Calculated properties

With DFT (r2SCAN), we obtain for Al8Mn4Tm (I4/mmm, #139) (remark: With all its spins parallel, the crystal lies 28 meV per spin above this order in r2SCAN, which is far less than in the model. So its spins don't follow the model, and none of these values can be relied on) a MFA critical temperature neglecting the 4f magnetic moments of 1080 K, a Weiss temperature neglecting the 4f magnetic moments of -877 K, a bandwidth of the spin-wave dispersion of 343 meV and a largest spin-wave velocity of 120 km/s. Calculations on MgY2La (P4/mmm, #123) with DFT (r2SCAN) yield a bare conduction-electron plasma energy E_p of 3.07 eV, a smallest principal Drude plasma energy ħω_p of 1.17 eV, an energy of the lowest plasmon mode of 10.77 eV, a plasmonic FOM (−Re ε/Im ε) at 633 nm of 0.00, an opaque-surface solar absorptance α_sol of 41 % and a daylight transmittance of a 10 nm film of 22 %. Calculations on Mg2As2S4BrCl (Cm) (on the lattice of Mg2Sb2S4BrCl) with B3LYP+SOC yield a calculated E_g^dir of 2.092 eV. Calculations on C16H30Si2 (P-1, #2) with r2SCAN+rVV10 yield an E above hull of 123 meV/atom, an E_coh per atom of 4.34 eV/atom and a mass density of 1.08 g/cm^3.